Simulation summary

compound & space group & method & remark & result \\
\hline
RhKSe2 & R-3m & rev-vdW-DF2 & - & conventional cell volume (hexagonal axes) 273.3 Å³; number of formula units Z 3; volume per atom 22.77 Å³ \\
Te2S & C2 & PBE+D3(BJ) & - & conventional cell volume (Z = 2) 165.5 Å³ \\
In4NP3 & R3m & DFT (PBE) & - & volume of the unit cell (hexagonal axes, Z = 3) 570.3 Å³ \\
CdCN2 & C2/m & MACE-MPA-0 (machine-learned potential) & - & cell volume (8 atoms) 110.0 Å³; volume per atom 13.75 Å³ \\
NaBi5Ta4O18 & Cm & DFT (r2SCAN) & - & unit cell volume (56 atoms) 757.7 Å³ \\
CuAuAs2O2Se2 & P-4m2 & TM & - & cell volume 121.7 Å³; number of atoms in the cell 8 \\
metacinnabar (HgS) & - & SevenNet-0 (machine-learned potential) & - & unit-cell volume 217.1 Å³; number of atoms in the cell 8; volume per atom 27.14 Å³ \\
Sc2GaPO7 & Cm & SevenNet-0 (machine-learned potential) & - & cell volume V 276.6 Å³; number of formula units Z 2 \\
Ca10N4SeS3 & P1 & vdW-DF3-opt2 & - & unit cell volume (18 atoms) 371.1 Å³; volume per atom 20.62 Å³ \\
SnU2N2 & I4/mmm & DFT (r2SCAN) & - & unit cell volume 193.3 Å³; number of formula units Z 2 \\
C10H8Br2Cl2As2Pt & P-1 & HSE06+D3(BJ) & - & cell volume 343.4 Å³; number of atoms in the cell 25 \\
Zr3N2 & R3m & DFT (PBE) & - & volume of the conventional unit cell (hexagonal axes, 15 atoms) 219.5 Å³ \\
VNbB8 & C2/m & DFT (PBEsol) & - & cell volume V (20 atoms) 167.4 Å³ \\
CuAu-ordered AlGaAs2 & P-4m2 & GFN1-xTB (tight binding) & - & conventional cell volume 91.21 Å³; number of formula units Z 1 \\
Al2NiMn2B2 & Cmmm & SevenNet-0 (machine-learned potential) & doubtful: it relaxed to a cell whose proportions differ from the given one's by over 8% & cell volume V (14 atoms) 139.5 Å³ \\
Sn2RhCa & Cmcm & DFT (r2SCAN) & - & unit-cell volume (Z = 4) 355.6 Å³ \\
SnHf2C MAX phase & P6_3/mmc & r²SCAN+rVV10 & - & unit cell volume (8 atoms) 137.2 Å³ \\
Sc2AsSb & R-3m & DFT (PBEsol) & - & conventional cell volume (hexagonal axes) 264.1 Å³; number of formula units Z 3 \\
Ti4C5 & I4/m & PET-OMAD-S (machine-learned potential) & - & cell volume (Z = 2) 194.5 Å³ \\
Al2Li3 & R-3m & RPBE & - & cell volume V (hexagonal axes, Z = 3) 249.1 Å³; volume per atom 16.60 Å³ \\
BaSrLi2Bi2Te6 & Pm & MACE-MPA-0 (machine-learned potential) & - & volume of the unit cell 415.4 Å³; number of formula units Z 1 \\
AlInSc2O6 & R3 & AM05 & - & volume of the conventional unit cell (hexagonal axes) 332.8 Å³; number of formula units Z 3; volume per atom 11.09 Å³ \\
Nb2TiSnS8 & P3m1 & r²SCAN+D3(BJ)-ATM & - & cell volume (Z = 1) 245.2 Å³ \\
LaBr2 & R3m & r²SCAN+D4 & - & volume of the unit cell (hexagonal axes) 307.4 Å³; number of atoms in the cell 9; volume per atom 34.16 Å³ \\